{"formula": "Ni-La-P glass (25 at.% La and 6 at.% P, balance Ni)", "xc": "DFT-r2SCAN", "remark": "a learned potential made the glass; not converged", "thermoelectric power at 300 K [μV/K]": -3.2}